When NiCu2Pt (P4/mmm) is calculated with r²SCAN, the cell volume (Z = 1) is 49.10 Å³.
We ran r²SCAN on SrLaAlTiO6 (P4mm) and found that its volume of the conventional unit cell (Z = 1) is 114.2 Å³.